Simulation summary

formula  symmetry  theory  remark  result
ZnGeTeO₆  P312  hybrid DFT (HSE06)  -  net moment per formula unit 0.00 μB
Ni5O8  P63mc  r2SCAN+U  -  net moment m per formula unit 0.00 μB
CrNpS₃  Pnma  DFT (r2SCAN)  -  magnetic moment per formula unit 0.00 μB
Nb2Mo2Mn8InAlSn2  P4/mmm  r2SCAN+rVV10  -  magnetic moment per formula unit 21.94 μB
monoclinic bismuth titanate  -  DFT (r2SCAN)  -  net moment m per formula unit 0.00 μB
Y₄Au₃ZnPb₄  P4̄3m  DFT (r2SCAN)  -  net moment per formula unit 0.00 μB
Li₂Ca₇Mg₁₂P₁₂S₂  P3m1  hybrid DFT (HSE06)  -  net moment per formula unit 0.00 μB
Zr2Ir6B  Fm-3m  DFT (r2SCAN)  -  magnetic moment 0.00 μB/formula unit
LiFeSi₂O₆  C2/c  HLE16  not the ground state  total spin moment 5.0 μB/formula unit
NaSnSbTe3  P3m1  hybrid DFT (HSE06)  -  net moment m per formula unit 0.00 μB
Al₄TiO₈  C2/m  DFT (r2SCAN)  -  net moment m per formula unit 0.00 μB
Mn₂Rh₉Cu  P4/mmm  DFT (r2SCAN)  -  net moment per formula unit 0.00 μB
C15 ZrV2  Fd-3m  rev-vdW-DF2  -  total spin moment per formula unit 0.00 μB
KPt2Sn2  P4/nmm  r2SCAN+rVV10  -  magnetic moment per formula unit 0.00 μB
Ta₃Re₂C₃  I4/mmm  DFT (r2SCAN)  -  net magnetic moment 0.00 μB/formula unit
SrCoB  P4/nmm  r2SCAN+rVV10  -  total magnetic moment 0.00 μB/formula unit
LiIn₂S₃I  Cm  r2SCAN+rVV10  -  magnetic moment 0.00 μB/formula unit
Y₂MnIr₃  P6₃/mmc  DFT (r2SCAN)  -  total spin moment 0.00 μB/formula unit
caesium telluride  P6₃/mmc  r2SCAN+rVV10  -  magnetic moment 0.00 μB per formula unit
La₄Cd₂As₅  P3̄m1  DFT (r2SCAN)  -  net moment m per formula unit 0.00 μB
BaTe₂F₁₀  C2/c  r2SCAN+rVV10  -  net magnetic moment 0.00 μB per formula unit
Pd₄FeNi₄  I4/mmm  hybrid DFT (HSE06)  another spin order may be lower  total magnetic moment 8.10 μB/formula unit
Sr₂La₂MgRuO₈  P1̄  DFT (r2SCAN)  -  net magnetic moment 0.00 μB/formula unit
SrCa8Mg4  I4/mmm  DFT (r2SCAN)  -  magnetic moment 0.50 μB per formula unit